{"compound": "ordered Sn0.5Ge0.5Se2", "space_group": "I-4", "method": "AFQMC", "crystal binding energy relative to isolated atoms [eV per atom]": 3.314}
{"compound": "Cs2NpTe3", "space_group": "Cmcm", "method": "r²SCAN+rVV10", "crystal binding energy relative to isolated atoms [eV per atom]": 3.53, "calculated density [g/cc]": 5.24, "ΔH_f (incl. SOC) [eV per atom]": -1.180}